DFT results

Compound  Space group  experiment  Method  Result
RhCaPN  P4/nmm  -  r2SCAN meta-GGA  energy above hull 0.0 meV/atom; cohesive energy 5.16 eV/atom; states at Fermi level 0.19 per eV per atom; unenhanced Sommerfeld coefficient 1.76 mJ/(mol K²); density 5.24 g/cm³
Al4Au3La  P4/mmm  -  r2SCAN meta-GGA  energy above hull 1 meV/atom; cohesive energy 4.27 eV/atom; states at Fermi level 0.44 per eV per atom; unenhanced Sommerfeld coefficient 8.32 mJ/(mol K²); density 8.74 g/cm³; formation energy with spin-orbit coupling -0.742 eV/atom
Ce2WMoN6  P21/c  -  r2SCAN meta-GGA  energy above hull 1 meV/atom; cohesive energy 6.18 eV/atom; states at Fermi level 0.55 per eV per atom; unenhanced Sommerfeld coefficient 13.0 mJ/(mol K²); density 8.83 g/cm³; formation energy with spin-orbit coupling -1.154 eV/atom
AlCaGe  Pnma  -  r2SCAN meta-GGA  energy above hull 60 meV/atom; cohesive energy 3.69 eV/atom; states at Fermi level 0.31 per eV per atom; unenhanced Sommerfeld coefficient 2.19 mJ/(mol K²); density 3.56 g/cm³
SrMgIn2Ga  I-4m2  -  r2SCAN meta-GGA  energy above hull 49 meV/atom; cohesive energy 2.63 eV/atom; states at Fermi level 0.24 per eV per atom; unenhanced Sommerfeld coefficient 2.80 mJ/(mol K²); density 5.22 g/cm³
ZnPd2Ni  I4/mmm  -  r2SCAN meta-GGA  energy above hull 77 meV/atom; cohesive energy 3.86 eV/atom; states at Fermi level 0.94 per eV per atom; unenhanced Sommerfeld coefficient 8.84 mJ/(mol K²); density 10.42 g/cm³
AlNi6Hf  P4/mmm  -  r2SCAN meta-GGA  energy above hull 7 meV/atom; cohesive energy 5.19 eV/atom; states at Fermi level 0.52 per eV per atom; unenhanced Sommerfeld coefficient 9.84 mJ/(mol K²); density 9.85 g/cm³; formation energy with spin-orbit coupling -0.458 eV/atom
Sc2Cu4As5  I4/mmm  -  r2SCAN meta-GGA  energy above hull 31 meV/atom; cohesive energy 4.01 eV/atom; states at Fermi level 0.33 per eV per atom; unenhanced Sommerfeld coefficient 8.6 mJ/(mol K²); density 6.60 g/cm³
scandium monotelluride (ScTe)  P4/nmm  ScTe (hexagonal, P63/mmc): density 5.65 g/cm³ (298 K)  r²SCAN+rVV10  energy above hull 59 meV/atom; cohesive energy 4.66 eV/atom; states at Fermi level 0.61 per eV per atom; unenhanced Sommerfeld coefficient 2.88 mJ/(mol K²); density 5.71 g/cm³; formation energy with spin-orbit coupling -1.294 eV/atom
MoIr2Zn2  Cmmm  -  r2SCAN meta-GGA  energy above hull 73 meV/atom; cohesive energy 4.81 eV/atom; states at Fermi level 0.44 per eV per atom; unenhanced Sommerfeld coefficient 5.15 mJ/(mol K²); density 13.72 g/cm³; formation energy with spin-orbit coupling -0.239 eV/atom
MgZr6Bi  Amm2  -  r2SCAN meta-GGA  energy above hull 94 meV/atom; cohesive energy 4.84 eV/atom; states at Fermi level 0.92 per eV per atom; unenhanced Sommerfeld coefficient 17.36 mJ/(mol K²); density 7.01 g/cm³; formation energy with spin-orbit coupling -0.058 eV/atom
Ga2ZnCa8  C2/m  -  r2SCAN meta-GGA  energy above hull 9 meV/atom; cohesive energy 2.44 eV/atom; states at Fermi level 0.36 per eV per atom; unenhanced Sommerfeld coefficient 9.2 mJ/(mol K²); density 2.55 g/cm³
Mn2CaSbO4  C2/c  -  r²SCAN+U  energy above hull 288 meV/atom; states at Fermi level 0.05 per eV per atom; unenhanced Sommerfeld coefficient 1.04 mJ/(mol K²); density 5.20 g/cm³; formation energy with spin-orbit coupling -1.870 eV/atom
Ir2NaK3O9  P6_3/mmc  -  r2SCAN meta-GGA  energy above hull 0.0 meV/atom; cohesive energy 4.12 eV/atom; states at Fermi level 0.50 per eV per atom; unenhanced Sommerfeld coefficient 17.8 mJ/(mol K²); density 5.02 g/cm³; formation energy with spin-orbit coupling -1.233 eV/atom
AlPt2Mg4Ge  P-6m2  -  r2SCAN meta-GGA  energy above hull 14 meV/atom; cohesive energy 3.91 eV/atom; states at Fermi level 0.15 per eV per atom; unenhanced Sommerfeld coefficient 2.80 mJ/(mol K²); density 6.91 g/cm³; formation energy with spin-orbit coupling -0.692 eV/atom
Au9AgCr2  P4/mmm  -  r2SCAN meta-GGA  energy above hull 18 meV/atom; cohesive energy 3.45 eV/atom; states at Fermi level 0.28 per eV per atom; unenhanced Sommerfeld coefficient 8.0 mJ/(mol K²); density 15.98 g/cm³; formation energy with spin-orbit coupling -0.071 eV/atom
CuIrFe2  P4/mmm  -  r2SCAN meta-GGA  energy above hull 128 meV/atom; cohesive energy 5.09 eV/atom; states at Fermi level 0.59 per eV per atom; unenhanced Sommerfeld coefficient 5.56 mJ/(mol K²); density 11.85 g/cm³; formation energy with spin-orbit coupling -0.003 eV/atom
Y3Ru2Zn9  Immm  -  r2SCAN meta-GGA  energy above hull 20 meV/atom; cohesive energy 3.08 eV/atom; states at Fermi level 0.61 per eV per atom; unenhanced Sommerfeld coefficient 20.0 mJ/(mol K²); density 7.24 g/cm³
BaMgZn  C2/m  -  r2SCAN meta-GGA  energy above hull 30 meV/atom; cohesive energy 1.87 eV/atom; states at Fermi level 0.84 per eV per atom; unenhanced Sommerfeld coefficient 5.94 mJ/(mol K²); density 3.92 g/cm³
Mg7Ca  P-6m2  -  r2SCAN meta-GGA  energy above hull 66 meV/atom; cohesive energy 1.74 eV/atom; states at Fermi level 0.45 per eV per atom; unenhanced Sommerfeld coefficient 8.48 mJ/(mol K²); density 1.76 g/cm³
Rh2O2F3  C2/c  -  r2SCAN meta-GGA  energy above hull 0.0 meV/atom; cohesive energy 4.20 eV/atom; states at Fermi level 0.25 per eV per atom; unenhanced Sommerfeld coefficient 4.13 mJ/(mol K²); density 6.37 g/cm³
Mg6ZnIn  P4/mmm  -  r2SCAN meta-GGA  energy above hull 34 meV/atom; cohesive energy 1.82 eV/atom; states at Fermi level 0.38 per eV per atom; unenhanced Sommerfeld coefficient 7.12 mJ/(mol K²); density 3.22 g/cm³
SnNi8As2  P-1  -  r2SCAN meta-GGA  energy above hull 34 meV/atom; cohesive energy 4.36 eV/atom; states at Fermi level 0.56 per eV per atom; unenhanced Sommerfeld coefficient 14.5 mJ/(mol K²); density 9.15 g/cm³; formation energy with spin-orbit coupling -0.158 eV/atom
Sn6Cu3Y2  I4mm  -  r2SCAN meta-GGA  energy above hull 36 meV/atom; cohesive energy 3.93 eV/atom; states at Fermi level 0.28 per eV per atom; unenhanced Sommerfeld coefficient 7.3 mJ/(mol K²); density 7.28 g/cm³; formation energy with spin-orbit coupling -0.341 eV/atom
Zn4Ni3Mn  Immm  -  r2SCAN meta-GGA  energy above hull 39 meV/atom; cohesive energy 3.09 eV/atom; states at Fermi level 0.30 per eV per atom; unenhanced Sommerfeld coefficient 5.76 mJ/(mol K²); density 8.35 g/cm³
NiCuFrF6  Imma  -  r²SCAN+U  energy above hull 0.0 meV/atom; states at Fermi level 0.08 per eV per atom; unenhanced Sommerfeld coefficient 1.71 mJ/(mol K²); density 5.68 g/cm³; formation energy with spin-orbit coupling -2.274 eV/atom
RbK2C2O6  R-3m  -  r2SCAN meta-GGA  energy above hull 29 meV/atom; cohesive energy 4.89 eV/atom; states at Fermi level 0.51 per eV per atom; unenhanced Sommerfeld coefficient 13.3 mJ/(mol K²); density 2.47 g/cm³
Ga2In5Sc4  P2/m  -  r2SCAN meta-GGA  energy above hull 23 meV/atom; cohesive energy 3.59 eV/atom; states at Fermi level 0.51 per eV per atom; unenhanced Sommerfeld coefficient 13.2 mJ/(mol K²); density 6.31 g/cm³
Al3Au4CuCa2  P-4m2  -  r2SCAN meta-GGA  energy above hull 61 meV/atom; cohesive energy 3.85 eV/atom; states at Fermi level 0.44 per eV per atom; unenhanced Sommerfeld coefficient 10.4 mJ/(mol K²); density 8.45 g/cm³; formation energy with spin-orbit coupling -0.619 eV/atom
CaPd6Bi  P4/mmm  -  r2SCAN meta-GGA  energy above hull 22 meV/atom; cohesive energy 4.02 eV/atom; states at Fermi level 0.39 per eV per atom; unenhanced Sommerfeld coefficient 7.28 mJ/(mol K²); density 10.76 g/cm³; formation energy with spin-orbit coupling -0.362 eV/atom
Pt4Ba2Ge3As  P-4m2  -  r2SCAN meta-GGA  energy above hull 50 meV/atom; cohesive energy 4.95 eV/atom; states at Fermi level 0.49 per eV per atom; unenhanced Sommerfeld coefficient 11.5 mJ/(mol K²); density 10.66 g/cm³; formation energy with spin-orbit coupling -0.798 eV/atom
AgGa2Al9  P4/mmm  -  r2SCAN meta-GGA  energy above hull 134 meV/atom; cohesive energy 3.28 eV/atom; states at Fermi level 0.41 per eV per atom; unenhanced Sommerfeld coefficient 11.4 mJ/(mol K²); density 4.05 g/cm³